First-principles data

beta-InSe (P63/mmc) by r²SCAN+rVV10 => net magnetic moment 0.00 μB per formula unit
hexagonal IrCo3Lu2 (P63/mmc) by r2SCAN => net magnetic moment 0.00 μB per formula unit
CaCu5-type lanthanum pentanickel by r2SCAN => net magnetic moment 1.64 μB per formula unit
Pb3BiTe5 (P3m1) by r2SCAN => net magnetic moment 0.00 μB per formula unit
cubic SnRh2Lu (Fm-3m) by r2SCAN => net magnetic moment 0.74 μB per formula unit
monoclinic CsBSe3 (P21/c) by PBE => net magnetic moment 0.00 μB per formula unit
1T-titanium(IV) telluride (P-3m1) by LDA => net magnetic moment 0.00 μB per formula unit
orthorhombic Ta2HfThN6 (Pmc21) by r2SCAN => net magnetic moment 0.00 μB per formula unit